β-W(110) contact to cubic PbTiO3(110) by r²SCAN+rVV10 with HSE06 band edges (remark: this method failed a lab check: a barrier's change between two metals on one substrate) => Schottky barrier to the conduction band 0.24 eV, Schottky barrier to the valence band 2.47 eV
Ga4La2Rh3Zn (No. 115) by DFT-r2SCAN => La 5d PDOS per atom integrated over occupied states 2.0, normalized first moment of the occupied La 5d projected density of states about EF -2.57 eV, La 4f PDOS per atom integrated over occupied states 0.2, normalized first moment of the occupied La 4f projected density of states about EF -1.66 eV, Rh 4d PDOS per atom integrated over occupied states 8.4, normalized first moment of the occupied Rh 4d projected density of states about EF -2.41 eV
Ba5OSSb2 (No. 123) by r²SCAN+rVV10 => O 2p PDOS per atom integrated over occupied states 5.3, centroid of the occupied O 2p PDOS (E_VBM = 0) -2.88 eV, S 3p PDOS per atom integrated over occupied states 5.4, centroid of the occupied S 3p PDOS (E_VBM = 0) -2.37 eV
Al2N4OSiW (No. 156) by DFT-HSE06 => calculated E_gap 2.29 eV
palladium silicide (No. 62), (001) surface plane, top layer Pd, then Si by DFT-r2SCAN => isotropic surface stress f (tensile positive) 1.4 N/m
double perovskite Ba2MgWO6 (Fm-3m), electrons by r²SCAN with spin–orbit coupling => (PF/τ)_max (300 K) 18 ×10¹⁰ W/(m K² s), (PF/τ)_max (600 K) 40 ×10¹⁰ W/(m K² s), (PF/τ)_max (900 K) 49 ×10¹⁰ W/(m K² s)
AlSc3 (No. 221) by DFT-r2SCAN => number of interstitial electrons per formula unit 0.41
amorphous Sb44Se56 by r²SCAN+rVV10 (remark: a learned potential made the glass) => density (d) 5.270 g/cm3, Young modulus 20.628 GPa, mean coordination 2.567, mean bond length 2.664 Å, E_form -0.166 eV atom⁻¹